Simulation summary

## Sr2SiPtO6 (space group I4/m)
WC results
mean electron mass: 1.02 m_e